r2SCAN+rVV10 predicts that amorphous Ga30S70 (remark: a learned potential made the glass) has a mass density (ρ) of 2.93 g/cm³. HSE06 predicts that a complex of an yttrium-on-hafnium substitution and a carbon-on-oxygen substitution in monoclinic HfO2 has a (2−/3−) triple acceptor level above the valence band of 3.65 eV and a (2−/3−) triple acceptor level below the conduction band of 2.04 eV.